Crystal	Space group	Case	Theory	Remark	Result	observed
β-MoGe2	I4/mmm	+1.6% uniaxial strain along [110]	LDA (VWN)	-	electronic density of states near the Fermi level (within about 0.2 eV) 0.240 states/eV per atom; average band velocity magnitude at E_F 3.788 10⁵ m/s	-
MnRh2Al3	P4/mmm	ε_biax = -0.75% in the (001) plane	r2SCAN	-	electronic density of states near the Fermi level (within about 0.2 eV) 0.264 states/eV per atom; spin polarization near the Fermi level -2.51 %; maximum local spin moment 2.945 μ_B; energy relative to the unstrained structure 1.202 meV atom⁻¹; mean in-plane stress (negative in compression) -1.931 GPa	-
BaSrAuGa	R3m	keeping the BaSrIrGa lattice	PBEsol	-	electronic density of states near the Fermi level (within about 0.2 eV) 0.896 states/eV per atom; average band velocity magnitude at E_F 2.723 10⁵ m/s; directionally averaged bare plasma frequency 2.599 eV; in-plane Drude plasma frequency 2.858 eV; direction-averaged ρλ 26.11 10⁻¹⁶ Ω m²; resistivity–mean free path product in the basal plane 23.34 10⁻¹⁶ Ω m²	-
WNi	Pmma	-	optB88-vdW	-	electronic density of states near the Fermi level (within about 0.2 eV) 0.780 states/eV per atom; average band velocity magnitude at E_F 3.835 10⁵ m/s	-
TaTi2Se6	C2/m	ε_biax = -2.4% in the (001) plane	rVV10	-	electronic density of states near the Fermi level (within about 0.2 eV) 0.466 states/eV per atom; energy relative to the unstrained structure 5.482 meV atom⁻¹; mean in-plane stress (negative in compression) -1.518 GPa	-
cobalt(II) selenide	P63/mmc	-	PBEsol	-	electronic density of states near the Fermi level (within about 0.2 eV) 0.885 states/eV per atom; average band velocity magnitude at E_F 3.497 10⁵ m/s; polycrystalline shear modulus in the Voigt-Reuss-Hill approximation 48.53 GPa; Young's modulus E in the Hill approximation 131.9 GPa; C11 228.5 GPa; C12 124.1 GPa	-
FeIr2Pd	R-3m	(11-20) surface, 6.7 Å film	vdW-DF	-	electronic density of states near the Fermi level (within about 0.2 eV) 1.317 states/eV per atom; spin polarization near the Fermi level 4.70 %; maximum local spin moment 2.934 μ_B	-
tetramanganese nitride	Pm-3m	ε_biax = -1.5% in the (110) plane	r2SCAN	-	electronic density of states near the Fermi level (within about 0.2 eV) 0.847 states/eV per atom; spin polarization near the Fermi level -53.48 %; maximum local spin moment 3.950 μ_B	unstrained Mn4N (Pm-3m): ordered moment = 0.9 μB (for Mn, face-centre site)
Zr4CN3	Pmmm	-	TM	-	electronic density of states near the Fermi level (within about 0.2 eV) 0.319 states/eV per atom	-
Zr2PdMn3Al2	P3m1	FM ordering	r2SCAN	-	electronic density of states near the Fermi level (within about 0.2 eV) 0.443 states/eV per atom; spin polarization near the Fermi level -30.02 %; maximum local spin moment 3.905 μ_B	-
MoReSe4	Cm	2D sheet, 2L	r2SCAN+D3(BJ)	doubtful: the average over energy may be far from the value at the Fermi level itself, and can even change the other way	electronic density of states near the Fermi level (within about 0.2 eV) 0.473 states/eV per atom	-
ordered InP0.4Sb0.6	-	(010)-oriented slab, ≈9-Å-thick layer with the outermost In substituted by Al, indices in the ordered crystal's lattice basis	BEEF-vdW	-	electronic density of states near the Fermi level (within about 0.2 eV) 0.474 states/eV per atom	-